Simulation summary

Compound & Symmetry & Case & Method & Remark & Result \\
\hline
Ag2AsPSe4 & No. 1 & negative charge carriers (e⁻) & HSE06 + SOC & - & Seebeck coefficient at 600 K (doping 1e+18 per cm³) -634 μV/K; Seebeck coefficient at 600 K (doping 1e+19 per cm³) -438 μV/K; Seebeck coefficient at 600 K (doping 1e+20 per cm³) -256 μV/K; Seebeck coefficient at 600 K (doping 1e+21 per cm³) -109 μV/K \\
calcium magnesium silicide & No. 62 & free holes & HSE06 + SOC & - & Seebeck coefficient at 600 K (doping 1e+19 per cm³) 247 μV/K; Seebeck coefficient at 600 K (doping 1e+20 per cm³) 147 μV/K; Seebeck coefficient at 600 K (doping 1e+21 per cm³) 68 μV/K \\
rubidium mercury palladium bromide (Rb2Hg2PdBr8) & No. 12 & negative charge carriers (e⁻) & HSE06 + SOC & - & Seebeck coefficient at 600 K (doping 1e+18 per cm³) -700 μV/K; Seebeck coefficient at 600 K (doping 1e+19 per cm³) -501 μV/K; Seebeck coefficient at 600 K (doping 1e+20 per cm³) -302 μV/K; Seebeck coefficient at 600 K (doping 1e+21 per cm³) -95 μV/K \\
spinel ZnSc2O4 & - & negative charge carriers (e⁻) & r2SCAN + SOC & - & Seebeck coefficient at 600 K (doping 1e+18 per cm³) -490 μV/K; Seebeck coefficient at 600 K (doping 1e+19 per cm³) -295 μV/K; Seebeck coefficient at 600 K (doping 1e+20 per cm³) -123 μV/K \\
ordered In0.5Al0.5Se & No. 140 & negative charge carriers (e⁻) & HSE06 + SOC & - & Seebeck coefficient at 600 K (doping 1e+18 per cm³) 0 μV/K; Seebeck coefficient at 600 K (doping 1e+19 per cm³) -1 μV/K; Seebeck coefficient at 600 K (doping 1e+20 per cm³) -18 μV/K \\
Ruddlesden–Popper Li2SrTa2O7 & No. 139 & free holes & r2SCAN + SOC & - & Seebeck coefficient at 600 K (doping 1e+18 per cm³) 788 μV/K; Seebeck coefficient at 600 K (doping 1e+19 per cm³) 590 μV/K; Seebeck coefficient at 600 K (doping 1e+20 per cm³) 394 μV/K; Seebeck coefficient at 600 K (doping 1e+21 per cm³) 212 μV/K \\
monoclinic hafnium(IV) oxide & No. 14 & negative charge carriers (e⁻) & HSE06 + SOC & - & Seebeck coefficient at 600 K (doping 1e+18 per cm³) -663 μV/K; Seebeck coefficient at 600 K (doping 1e+19 per cm³) -465 μV/K; Seebeck coefficient at 600 K (doping 1e+20 per cm³) -272 μV/K; Seebeck coefficient at 600 K (doping 1e+21 per cm³) -113 μV/K \\
Bi3AsTe6 & No. 160 & free holes & HSE06 + SOC & - & Seebeck coefficient at 600 K (doping 1e+20 per cm³) 145 μV/K \\
praseodymium palladium phosphide (PrPdP) & No. 194 & free holes & r2SCAN + SOC & The undoped crystal's own electrons and holes change the coefficient by 10 μV/K or more up to 10²¹ per cm³ at 300 K, up to 10²¹ at 600 K and up to 10²¹ at 900 K, and the second set's often at heavier doping and lower temperature too. Those values, of which some even have their sign reversed, hang on the overlap, and on giving electrons and holes the same relaxation time. r2SCAN can close a real gap. In the DFT code and without spin-orbit coupling, HSE06 gives these bands no gap & Seebeck coefficient at 600 K (doping 1e+18 per cm³) -10 μV/K; Seebeck coefficient at 600 K (doping 1e+19 per cm³) -10 μV/K; Seebeck coefficient at 600 K (doping 1e+20 per cm³) -10 μV/K; Seebeck coefficient at 600 K (doping 1e+21 per cm³) -6 μV/K \\
barium gallate & No. 9 & free holes & HSE06 + SOC & The holes are so heavy that they may hop rather than move in bands, which the calculation assumes & Seebeck coefficient at 600 K (doping 1e+18 per cm³) 811 μV/K; Seebeck coefficient at 600 K (doping 1e+19 per cm³) 612 μV/K; Seebeck coefficient at 600 K (doping 1e+20 per cm³) 414 μV/K; Seebeck coefficient at 600 K (doping 1e+21 per cm³) 217 μV/K \\
CsCl-type cadmium monoxide & - & free holes & HSE06 + SOC & - & Seebeck coefficient at 600 K (doping 1e+18 per cm³) -9 μV/K; Seebeck coefficient at 600 K (doping 1e+19 per cm³) -5 μV/K; Seebeck coefficient at 600 K (doping 1e+20 per cm³) 34 μV/K; Seebeck coefficient at 600 K (doping 1e+21 per cm³) 146 μV/K \\
B20 CoSi & P213 & holes & r2SCAN + SOC & The undoped crystal's own electrons and holes change the coefficient by 10 μV/K or more up to 10²¹ per cm³ at 300 K, up to 10²¹ at 600 K and up to 10²¹ at 900 K, and the second set's often at heavier doping and lower temperature too. Those values, of which some even have their sign reversed, hang on the overlap, and on giving electrons and holes the same relaxation time. HSE06 gives these bands no gap & Seebeck coefficient at 600 K (doping 1e+18 per cm³) -7 μV/K; Seebeck coefficient at 600 K (doping 1e+19 per cm³) -6 μV/K; Seebeck coefficient at 600 K (doping 1e+20 per cm³) 2 μV/K; Seebeck coefficient at 600 K (doping 1e+21 per cm³) 63 μV/K \\
barium calcium magnesium telluride (BaCaMgTe3) & No. 63 & free holes & r2SCAN + SOC & - & Seebeck coefficient at 600 K (doping 1e+18 per cm³) 577 μV/K; Seebeck coefficient at 600 K (doping 1e+19 per cm³) 382 μV/K; Seebeck coefficient at 600 K (doping 1e+20 per cm³) 207 μV/K; Seebeck coefficient at 600 K (doping 1e+21 per cm³) 75 μV/K \\
sodium samarium bromide (Na3SmBr6) & No. 148 & free holes & hybrid DFT (HSE06) & - & Seebeck coefficient at 600 K (doping 1e+18 per cm³) 809 μV/K; Seebeck coefficient at 600 K (doping 1e+19 per cm³) 611 μV/K; Seebeck coefficient at 600 K (doping 1e+20 per cm³) 412 μV/K; Seebeck coefficient at 600 K (doping 1e+21 per cm³) 217 μV/K \\
SnH5C2PO3 & Cc & electrons & HSE06 + SOC & - & Seebeck coefficient at 600 K (doping 1e+18 per cm³) -630 μV/K; Seebeck coefficient at 600 K (doping 1e+19 per cm³) -432 μV/K; Seebeck coefficient at 600 K (doping 1e+20 per cm³) -234 μV/K; Seebeck coefficient at 600 K (doping 1e+21 per cm³) -55 μV/K \\
BaAg2SiTe3Se & No. 1 & free holes & HSE06 + SOC & - & Seebeck coefficient at 600 K (doping 1e+18 per cm³) 431 μV/K; Seebeck coefficient at 600 K (doping 1e+19 per cm³) 244 μV/K; Seebeck coefficient at 600 K (doping 1e+20 per cm³) 89 μV/K \\